{"formula": "CaZrTeO6", "sg": "P321", "case": "ion: Ca, by: vacancy, directions: 1", "xc": "a learned potential (on structures that it relaxed and DFT didn't)", "activation energy for calcium migration by the vacancy mechanism along the most favourable path, from a machine-learned interatomic potential [eV]": 2.13}